| Formula | Space group | Theory | Result |
|---|---|---|---|
| hexagonal close-packed titanium | - | DFT-PBE | unit cell volume (2 atoms) 34.70 Å³ |
| Pd6Si | P4/mmm, #123 | DFT (LDA) | conventional cell volume 101.1 Å³; number of atoms in the cell 7 |